Computed values

r2SCAN meta-GGA predicts that Tl₄MoO₅ (space group P31c, trigonal) has a unit cell volume of 516.2 Å³, a number of atoms in the cell of 20 and a volume per atom of 25.81 Å³.
DFT (PBEsol) predicts that KSO4 (space group P-1) has a volume of the unit cell (12 atoms) of 186.3 Å³ and a volume per atom of 15.52 Å³.
PET-OMAD-S (machine-learned potential) gives PbCdSnTe₃ (space group Imm2, orthorhombic) a unit-cell volume of 364.6 Å³, a number of atoms in the cell of 12 and a volume per atom of 30.38 Å³.
MACE-MPA-0 (machine-learned potential) gives Sc₄AsSb₂Bi (space group P2/m, monoclinic) a cell volume V of 197.9 Å³ and a number of formula units Z of 1.
r2SCAN+U+rVV10 predicts that CrMoCl₆ (space group P3̄1m, trigonal) has a unit cell volume of 196.4 Å³ and a number of atoms in the cell of 8.
DFT (PBEsol) predicts that Cu₃AsS₃ (space group R3c, rhombohedral) has a volume of the unit cell (hexagonal axes, 42 atoms) of 715.4 Å³.
DFT-LDA predicts that TaTi₃C₄ (space group P4̄3m, cubic) has a unit-cell volume (Z = 1) of 102.3 Å³.
PET-OMAD-S (machine-learned potential) gives half-Heusler MgCuSn a unit cell volume (Z = 4) of 232.6 Å³.
r2SCAN meta-GGA gives PbSe (space group P6₃/mmc, hexagonal) a unit cell volume of 118.2 Å³ and a number of atoms in the cell of 4.
r2SCAN meta-GGA gives Sc₂MnSn₂ (space group C2/m, monoclinic) a cell volume of 440.6 Å³, a number of atoms in the cell of 20 and a volume per atom of 22.03 Å³.
r2SCAN+SOC gives Pt₃Rh (space group P6₃/mmc, hexagonal) a unit-cell volume (Z = 2) of 120.0 Å³ and a volume per atom of 15.00 Å³.
r2SCAN meta-GGA predicts that Bi2O2Te (space group I4/mmm) has a volume of the unit cell of 203.5 Å³ and a number of formula units Z of 2.
r2SCAN meta-GGA gives Mg₁₅Cr (space group P6̄m2, hexagonal) a unit cell volume of 352.8 Å³ and a number of formula units Z of 1.
PET-OMat-S (machine-learned potential) gives BaSrCo3O5 (space group Imm2) a cell volume V of 277.9 Å³ and a number of atoms in the cell of 20.
r2SCAN+D3(BJ) predicts that B2Cl3I3 (space group P-6) has a volume of the unit cell of 282.3 Å³ and a number of atoms in the cell of 8.
MACE-MPA-0 (machine-learned potential) predicts that LuCoGa₅ (space group P4/mmm, tetragonal) has a volume of the conventional unit cell (Z = 1) of 118.4 Å³ and a volume per atom of 16.92 Å³.
r2SCAN meta-GGA predicts that CaNi₂Pd₂Ga₆ (space group Amm2, orthorhombic) has a cell volume of 346.5 Å³ and a number of atoms in the cell of 22.
TM gives SrRh₂O₆ (space group P3̄1m, trigonal) (remark: doubtful) a unit-cell volume (Z = 1) of 123.8 Å³.
HSE06 hybrid DFT predicts that TiPt₂Ga (space group P6₃/mmc, hexagonal) has a cell volume V of 127.3 Å³ and a number of formula units Z of 2.
rev-vdW-DF2 gives ordered Nb₃Se₀.₅S₁.₅ (space group Amm2, orthorhombic) a conventional cell volume of 358.9 Å³, a number of atoms in the cell of 20 and a volume per atom of 17.95 Å³.
vdW-DF2 predicts that spinel CdSc₂S₄ has a conventional cell volume (56 atoms) of 1338 Å³ and a volume per atom of 23.89 Å³.
r2SCAN+U gives Sr₂Pb₂Cu₃CmO₈ (space group P2/m, monoclinic) a volume of the unit cell of 234.7 Å³, a number of atoms in the cell of 16 and a volume per atom of 14.67 Å³.
DFT (PBEsol) predicts that ordered MnAs₀.₅Sb₀.₅ (space group P6̄m2, hexagonal) has a unit cell volume of 67.26 Å³ and a number of atoms in the cell of 4.
PET-OMat-S (machine-learned potential) predicts that Ta5W2 (space group C2/m) has a unit cell volume (14 atoms) of 246.5 Å³ and a volume per atom of 17.60 Å³.